DFT results

r²SCAN+rVV10 with HSE06 band edges predicts that the GeAsSe(001)/KPrO2(10-14) heterointerface (remark: 4f levels left out) has a valence band offset Ev(film) − Ev(substrate) of -0.46 eV and a conduction band offset Ec(film) − Ec(substrate) of -3.21 eV.

r²SCAN+rVV10 predicts that P-4m2 InGaSb2(112) [zincblende (110)] on I-42d CdSnAs2(110), fit 2 (remark: not checked against measurements) has a valence band offset Ev(film) − Ev(substrate) of 0.63 eV and a conduction band offset Ec(film) − Ec(substrate) of 0.48 eV.